Computed values

SevenNet-0 (machine-learned potential) run on NiNbTi (I4mm) finished: K_0 = 164 GPa
DFT (r2SCAN) run on wurtzite MgTe (P63mc) finished: temperature coefficient of the valence band edge at room temperature (fixed lattice) = 0.46 meV/K, VBM ZPR (fixed lattice) = 67 meV, VB edge energy shift ΔE_v at room temperature excluding lattice expansion = 173 meV
DFT (r2SCAN) run on Sc4C3 (I-43d) finished: hole Fröhlich coupling constant = 0.29, electron polaron coupling constant α = 0.38
GW (G₀W₀@r2SCAN) run on sodalite-type Al6Ca4O12S (I-43m) finished: computed minimum direct energy gap = 6.28 eV, Z_VBM = 0.79, CBM quasiparticle weight Z = 0.86
r2SCAN shifted to the HSE06 gap run on SnBeCu2Se4 (I-4) finished: RI (long-wavelength limit) = 3.04, ion-clamped dielectric constant = 9.23, refractive index at 589 nm = 4.08, long-wavelength Δn = 0.003, birefringence (λ = 589 nm) = 0.023, optical absorption edge at 1 μm⁻¹ (direct transitions only) = 1.23 eV
DFT (r2SCAN) run on Ru3Y4 (I-43m) finished: real part ε_1 of the complex permittivity for 633 nm light = 2.3, optical dielectric constant (imaginary part, 633 nm) = 22
r2SCAN+rVV10 run on PaLiCl5 (C2/c) finished: m_e* (DOS) = 25 m_e, effective density of states for electrons at room temperature = 3.2e+21 cm^-3, spacing of the two lowest conduction bands in the spin channel of the CBM = 0.13 eV, hole DOS effective mass = 32 m_e, effective DOS N_v (T = 300 K) = 4.6e+21 cm^-3, E(VB) − E(VB−1) in the spin channel of the valence-band maximum = 2.86 eV
r2SCAN-L run on Be2Hg2MgTe5 (R3m), at 4 GPa finished: computed direct gap E_g,dir = 1.011 eV
DFT-PBEsol run on ordered Ba0.5Ca0.5As (P-6m2), -2% uniaxial strain along [1-100] finished: lowest optical phonon frequency at Γ (imaginary shown as negative) = 95.20 cm-1
hybrid DFT (HSE06) run on hafnium silicate (I4_1/amd), point defect N(i) finished: PL FWHM (300 K, electron capture, initial charge 0) = 0.90 eV
PET-OMat-S (machine-learned potential) run on Al3Rh2Mn (P4/mmm) finished: lowest optical phonon frequency at Γ (imaginary shown as negative) = 114.3 cm-1
DFT (r2SCAN) run on YLa2B10O19(110) slab (C2), top layer O, then BO finished: workfunction = 2.56 eV
r2SCAN+rVV10 run on BCl3 (P63/m) finished: B-projected mean phonon frequency = 683 cm-1, Cl-projected mean phonon frequency = 182 cm-1
r2SCAN+rVV10 run on cubic CdTe(100)/rhombohedral LiCoO2(10-14) finished: work of separation = 0.49 J m-2, shortest interatomic distance across the interface = 2.30 Å, interface dipole = 0.68 eV
r2SCAN+rVV10 and r2SCAN run on SnTe2Se6 (C2/m) finished: Fröhlich coupling constant α for electrons = 0.558, electron polaron binding energy = 11 meV, polaron mass for electrons = 0.27 m_e
DFT (r2SCAN) run on ZrNbRu2 (P4/mmm) finished: magnetic moment per atom = 0.09 μ_B/atom
HSE06 + spin-orbit coupling run on HgGeSe (C2/m), electrons finished: maximum power factor per unit relaxation time (PF/τ) at room temperature = 4.0 ×10¹⁰ W/(m K² s), maximum power factor per unit relaxation time (PF/τ) at 600 K = 14 ×10¹⁰ W/(m K² s), maximum power factor per unit relaxation time (PF/τ) at 900 K = 29 ×10¹⁰ W/(m K² s)
DFT (r2SCAN) run on PtAgTeO6 (C2/c), at 600 K finished: median heat-carrier MFP = 17 nm, median v_g of heat-carrying phonons = 2.4 km/s, median phonon scattering time for heat-carrying modes = 7.0 ps
DFT (r2SCAN) run on Sn2Cu5Te7 (C2) finished: modulus of rigidity (G) = 21 GPa, elastic modulus = 56 GPa
r2SCAN + spin-orbit coupling run on Ga2Se3 (I41md) finished: electronic band gap at the r2SCAN+SOC level = 2.22 eV; vs experiment: Ga2Se3 (phase not stated): band gap 2.0 eV
DFT (r2SCAN) run on Li8Te2SeS (I4/mmm) finished: magnetic moment per atom = 0.00 μ_B/atom
DFT (r2SCAN) run on TiSrGeO5 (P2_1/c) finished: K_0 = 115 GPa
DFT (r2SCAN) run on Al3Pd2RhZr3 (P-62m) finished: formation energy from the elements = -0.83 eV/atom
MGGAC run on BeCd3Te4 (P3m1) finished: computed E_g = 2.38 eV
DFT (r2SCAN) run on TiCrAgS4 (I2_12_12_1) finished: axial strain ε_a (%) at a volume strain of 1% = 0.34, axial strain ε_b (%) at a volume strain of 1% = 0.30, axial strain ε_c (%) at a volume strain of 1% = 0.36
r2SCAN+SOC run on AgMgBaGe2(100) slab (I-4m2), 4.5 Å film finished: workfunction = 2.76 eV
DFT (r2SCAN) run on Ti8C4ON3 (R-3m) finished: (ρλ)_max (worst transport axis) = 13.6 ×10⁻¹⁶ Ω m²
DFT (r2SCAN) run on Sc4Se2S (Cmmm) finished: ħω_p = 2.61 eV, root mean square (RMS) electron velocity on the Fermi surface = 3.39 ×10⁵ m/s, interconnect figure of merit ρλ = 26.5 ×10⁻¹⁶ Ω m², lowest Drude plasma frequency = 2.09 eV, highest plasma frequency ω_p in any direction = 3.11 eV, resistivity–mean free path product along the best axis = 20.3 ×10⁻¹⁶ Ω m²
DFT (r2SCAN) run on BiPd (P6_3/mmc) finished: ε_2^inter(3 eV) = 9.9, ε_2^inter(5 eV) = 4.9
DFT (r2SCAN) run on stannite-type GaZn2CuS4, at 600 K finished: median heat-carrier MFP = 130 nm, median v_g of heat-carrying phonons = 2.9 km/s, median phonon scattering time for heat-carrying modes = 43 ps
DFT (r2SCAN) run on AlGa2Sc2 (Fdd2) finished: optical absorption per unit volume of a small spherical particle in water between 400 and 700 nm = 18 μm²/μm³, optical absorption per unit volume of a small spherical particle in water between 700 and 1350 nm = 5.0 μm²/μm³
Eliashberg theory (on r2SCAN's linear response, with PBEsol's spin-orbit correction) run on Pb2AuRb (Cmcm) finished: linear specific heat coefficient γ_el (r2SCAN, incl. any SOC correction) = 4.63 mJ/(mol K²), superconducting transition temperature from anisotropic Eliashberg theory in r2SCAN, including any correction for spin-orbit coupling = 0.6 K, dimensionless e-ph coupling constant = 0.525, r2SCAN superconducting transition temperature from isotropic Eliashberg theory including any spin-orbit correction = 0.5 K, clean-limit London penetration depth (r2SCAN, with any spin-orbit correction) = 91 nm, clean-limit coherence length (r2SCAN, with any SOC correction) = 891 nm